First-principles data

We ran r2SCAN on tetragonal BaCu<sub>4</sub>As<sub>3</sub> (space group P4/mmm, tetragonal) and found that its heat of formation is -0.39 eV/atom.
When tetragonal HfRu<sub>2</sub>Si<sub>2</sub> (space group I4/mmm, tetragonal) is calculated with revTPSS (remark: doubtful: it includes the strain energy of another functional's geometry), the heat of formation is -0.78 eV/atom.
When monoclinic Y<sub>2</sub>FeCrO<sub>6</sub> (space group P2<sub>1</sub>/c, monoclinic) is calculated with r2SCAN+U, the heat of formation is -3.04 eV/atom.
We ran r2SCAN+rVV10 on monoclinic GaRhCl<sub>6</sub> (space group C2, monoclinic) and found that its heat of formation is -1.17 eV/atom.
We ran MACE-MPA-0 (machine-learned potential) on rhombohedral Ca<sub>2</sub>IrNi (space group R3m, rhombohedral) (remark: doubtful: it includes the strain energy of another functional's geometry) and found that its heat of formation is -0.27 eV/atom.
We ran r2SCAN+rVV10 on monoclinic ZnWS<sub>4</sub> (space group P2/c, monoclinic) and found that its heat of formation is -0.55 eV/atom.
When trigonal BaCu<sub>2</sub>SnSe<sub>4</sub> (space group P3<sub>1</sub>21, trigonal) is calculated with r2SCAN+rVV10, the heat of formation is -0.86 eV/atom.
When Ta4AuSiC2 (space group P-6m2) is calculated with r2SCAN, the heat of formation is -0.54 eV/atom.